Computed values

Ta3S4 (P63/m)
functional: r2SCAN meta-GGA
cell volume (14 atoms): 268.4 Å³

K16Zn8OTe15 (Pmn21)
functional: r²SCAN+rVV10
cell volume: 2692 Å³
number of atoms in the cell: 80
volume per atom: 33.65 Å³

In3GaTe4 (I-42m)
functional: PET-MAD-S 1.6 (machine-learned potential)
cell volume (16 atoms): 511.4 Å³

GaNaTe₂ (#140)
functional: r2SCAN meta-GGA
cell volume (16 atoms): 466.2 Å³

Re2P (Pnma)
functional: B3LYP
cell volume (Z = 4): 168.6 Å³

cubic hafnium(IV) oxide
functional: DFT-LDA
cell volume: 124.7 Å³
number of atoms in the cell: 12
volume per atom: 10.39 Å³

wurtz-stannite GaCd₂AgSe₄
functional: r2SCAN meta-GGA
cell volume (Z = 2): 430.0 Å³
volume per atom: 26.88 Å³

FeCaOTe (#63)
functional: HSE06 hybrid DFT
cell volume: 332.2 Å³
number of atoms in the cell: 16

Mg2SnSiAs4 (I-4)
functional: HSE06 hybrid DFT
cell volume: 406.1 Å³
number of formula units Z: 2

Co₂La₅Ge (#140)
functional: r2SCAN meta-GGA
cell volume (Z = 4): 847.7 Å³

WHfSi2 (P21/m)
functional: HSE12s
cell volume (Z = 2): 123.6 Å³

MoTi₃C₄ (#123)
functional: r2SCAN meta-GGA
cell volume (Z = 1): 81.12 Å³